Computed values

formula & space group & case & functional & Seebeck coefficient at 600 K (doping 1e+18 per cm³) [μV/K] & Seebeck coefficient at 600 K (doping 1e+19 per cm³) [μV/K] & Seebeck coefficient at 600 K (doping 1e+20 per cm³) [μV/K] & Seebeck coefficient at 600 K (doping 1e+21 per cm³) [μV/K] \\
\hline
TaP & No. 109 & mobile electrons & HSE06 + spin-orbit coupling & -11 & -16 & -65 & -91 \\
beta-SeO$_2$ & - & mobile electrons & HSE06 + spin-orbit coupling & -710 & -512 & -316 & -141 \\